Formula  Space group  System  Method  Remark  Result
In2AlBi3  Cm  -  DFT (LDA)  -  average DOS within approximately ±0.2 eV of the Fermi level 0.407 states/eV per atom
Hf$_{6}$NiGa$_{2}$  P-62m, No. 189  -  SOGGA  -  average DOS within approximately ±0.2 eV of the Fermi level 1.015 states/eV per atom
AgCuCoSn  Pmmm, No. 47  strained +4.5% in shear between [010] and [100]  LAK  -  average DOS within approximately ±0.2 eV of the Fermi level 0.699 states/eV per atom; mean Fermi velocity ⟨v$_{F}$⟩ 3.427 10⁵ m/s; E(ε) − E(0) 8.088 meV per atom; shear stress τ 3.529 GPa
VAgAl$_{2}$  P4/mmm, No. 123  -  r2SCAN+D3(BJ)-ATM  -  average DOS within approximately ±0.2 eV of the Fermi level 0.350 states/eV per atom; mean Fermi velocity ⟨v$_{F}$⟩ 4.368 10⁵ m/s
CuAl  Cmme, No. 67  -  rVV10  doubtful  average DOS within approximately ±0.2 eV of the Fermi level 0.273 states/eV per atom
SrGaP  P4/nmm, No. 129  -  hybrid DFT (HSE06)  -  average DOS within approximately ±0.2 eV of the Fermi level 0.142 states/eV per atom
WPtAu  I4mm, No. 107  constrained to the WPtNi lattice  hybrid DFT (HSE06)  -  average DOS within approximately ±0.2 eV of the Fermi level 0.356 states/eV per atom; mean Fermi velocity ⟨v$_{F}$⟩ 7.656 10⁵ m/s
RhPt  P4/nmm, No. 129  (001) facet, t$_{film}$ = 7.7 Å  DFT (PBEsol)  -  average DOS within approximately ±0.2 eV of the Fermi level 1.233 states/eV per atom
Zr$_{3}$W  Immm, No. 71  constrained to the Ta$_{3}$W lattice  r2SCAN+D3(BJ)-ATM  -  average DOS within approximately ±0.2 eV of the Fermi level 1.143 states/eV per atom; mean Fermi velocity ⟨v$_{F}$⟩ 4.303 10⁵ m/s
Hg$_{4}$SrAs$_{2}$  R-3m, No. 166  -  WC  -  average DOS within approximately ±0.2 eV of the Fermi level 0.307 states/eV per atom
SnPtS$_{2}$Se$_{2}$  P-3m1, No. 164  -1% (0001) biaxial strain  rVV10  -  average DOS within approximately ±0.2 eV of the Fermi level 0.143 states/eV per atom; E(ε) − E(0) 1.814 meV per atom; half-trace of the in-plane stress tensor (compression negative) -1.247 GPa
Ru$_{2}$PtNi  P4mm, No. 99  -  SCAN  -  average DOS within approximately ±0.2 eV of the Fermi level 1.123 states/eV per atom; mean Fermi velocity ⟨v$_{F}$⟩ 4.030 10⁵ m/s
TiSi  Cmcm  -  SOGGA  -  average DOS within approximately ±0.2 eV of the Fermi level 0.374 states/eV per atom; mean Fermi velocity ⟨v$_{F}$⟩ 3.438 10⁵ m/s
1T-PtSe$_{2}$  -  -  r2SCAN+SOC  -  average DOS within approximately ±0.2 eV of the Fermi level 0.143 states/eV per atom
Y$_{2}$Mn$_{2}$Ga$_{2}$B  C2/m, No. 12  -0.5% (100) biaxial strain  DFT (PBEsol)  -  average DOS within approximately ±0.2 eV of the Fermi level 0.594 states/eV per atom; E(ε) − E(0) 0.536 meV per atom; half-trace of the in-plane stress tensor (compression negative) -1.084 GPa
Cd$_{7}$Sn  Fm-3m, No. 225  constrained to the Ag$_{7}$Sn lattice  HSE12  -  average DOS within approximately ±0.2 eV of the Fermi level 0.268 states/eV per atom
Sr$_{2}$ZrPt$_{3}$Sb$_{4}$  P-4m2, No. 115  -  r2SCAN+rVV10  -  average DOS within approximately ±0.2 eV of the Fermi level 0.425 states/eV per atom
D022-MgAl$_{3}$  -  -  DFT (LDA)  -  average DOS within approximately ±0.2 eV of the Fermi level 0.387 states/eV per atom; mean Fermi velocity ⟨v$_{F}$⟩ 12.14 10⁵ m/s
Cu$_{2}$VSeS$_{3}$  Cm, No. 8  -  rev-vdW-DF2  -  average DOS within approximately ±0.2 eV of the Fermi level 0.697 states/eV per atom
C$_{4}$Ge$_{3}$Si$_{3}$  Imm2, No. 44  -  DFT (PBEsol)  -  average DOS within approximately ±0.2 eV of the Fermi level 0.114 states/eV per atom
Y2CoNi4Si3  P-4m2  at 4 GPa  DFT (r2SCAN)  -  average DOS within approximately ±0.2 eV of the Fermi level 0.618 states/eV per atom; spin polarisation near the Fermi level -11.63 %; maximum site-projected spin moment 1.911 Bohr magnetons
IrCoGeSi  Pmn2$_{1}$, No. 31  constrained to the IrPdGeSi lattice  hybrid DFT (HSE06)  -  average DOS within approximately ±0.2 eV of the Fermi level 0.451 states/eV per atom
Ti$_{3}$Cu$_{4}$Si$_{2}$  P-62m, No. 189  (10-10) facet, t$_{film}$ = 5.2 Å  hybrid DFT (HSE06)  -  average DOS within approximately ±0.2 eV of the Fermi level 0.567 states/eV per atom
Ti$_{2}$V$_{2}$Ru  R-3m, No. 166  -  hybrid DFT (HSE06)  -  average DOS within approximately ±0.2 eV of the Fermi level 0.735 states/eV per atom
FeCo$_{4}$Ga$_{5}$  P4/mmm, No. 123  (110) facet, t$_{film}$ = 8.0 Å  DFT (r2SCAN)  -  average DOS within approximately ±0.2 eV of the Fermi level 0.573 states/eV per atom; spin polarisation near the Fermi level -22.33 %; maximum site-projected spin moment 2.684 Bohr magnetons
ZnGa$_{3}$Y$_{4}$  Imm2, No. 44  -  DFT (PBEsol)  -  average DOS within approximately ±0.2 eV of the Fermi level 0.775 states/eV per atom
LiRu$_{2}$P  Cmcm, No. 63  -  DFT (PBEsol)  -  average DOS within approximately ±0.2 eV of the Fermi level 0.386 states/eV per atom
V4CrMo3  Fmmm  -  DFT (r2SCAN)  -  average DOS within approximately ±0.2 eV of the Fermi level 0.918 states/eV per atom
Cu$_{6}$SiGe  Pmm2, No. 25  -  WC  -  average DOS within approximately ±0.2 eV of the Fermi level 0.271 states/eV per atom
ε-Cu3Sn  Pmmn  +0.8% biaxial strain in the (001) plane  DFT (r2SCAN)  -  average DOS within approximately ±0.2 eV of the Fermi level 0.255 states/eV per atom; E(ε) − E(0) 0.835 meV per atom; half-trace of the in-plane stress tensor (compression negative) 1.224 GPa
Ta$_{4}$Nb$_{3}$  P6/mmm, No. 191  constrained to the Ta$_{4}$V$_{3}$ lattice  DFT (PBEsol)  -  average DOS within approximately ±0.2 eV of the Fermi level 0.764 states/eV per atom; Hill-averaged shear modulus G$_{H}$ 86.35 GPa; VRH-averaged elastic modulus E 237.2 GPa; elastic modulus C$_{11}$ 468.8 GPa; elastic modulus C$_{12}$ 281.3 GPa; elastic modulus C$_{13}$ 200.1 GPa
NiPtAu$_{2}$Ag$_{4}$  Pm, No. 6  -  DFT (r2SCAN)  -  average DOS within approximately ±0.2 eV of the Fermi level 0.451 states/eV per atom